Computed values

- monoclinic PbGeSi4N8 (space group Pm): PBE cell volume 169.5 Å³, number of atoms in the cell 14, volume per atom 12.10 Å³
- orthorhombic elemental phosphorus (space group Pmna): r2SCAN+D3(BJ) (remark: doubtful: it relaxed to a cell whose proportions differ from the given one's by over 8%) unit-cell volume 82.03 Å³, number of atoms in the cell 4
- Mg4SiGe (space group P4/mmm): MACE-MPA-0+D3(BJ) (machine-learned potential) unit cell volume (6 atoms) 123.5 Å³
- monoclinic Y2GeSiO7 (space group Cm): MACE-MPA-0+D3(BJ) (machine-learned potential) cell volume V 302.1 Å³, number of formula units Z 2, volume per atom 13.73 Å³
- trigonal In3PAs2 (space group P3m1): PBE+D3(BJ) unit cell volume (6 atoms) 166.8 Å³
- monoclinic Si6CSn2Ge3 (space group C2): PBEsol unit cell volume (Z = 2) 491.2 Å³
- rhombohedral Sc4IrAu2Zn (space group R-3m): HSE06 unit cell volume (hexagonal axes) 447.2 Å³, number of atoms in the cell 24
- rhombohedral scandium sesquioxide (space group R-3): PET-OMAD-S (machine-learned potential) cell volume (hexagonal axes, Z = 6) 365.0 Å³